First-principles data

SevenNet-l3i5 (machine-learned potential) predicts that Ga$_2$AlP$_3$ (Imm2) has a conventional cell volume (Z = 2) of 249.7 Å³ and a volume per atom of 20.81 Å³.
DFT (r2SCAN) predicts that Al$_2$In$_3$P$_4$Sb (R3m) has a conventional cell volume (hexagonal axes) of 756.4 Å³, a number of formula units Z of 3 and a volume per atom of 25.21 Å³.
PET-OMat-S (machine-learned potential) gives HoSb (Fm-3m) a conventional cell volume of 235.7 Å³, a number of formula units Z of 4 and a volume per atom of 29.47 Å³.
r2SCAN+rVV10 gives InSe (I4/mcm) a conventional cell volume of 437.4 Å³ and a number of formula units Z of 8.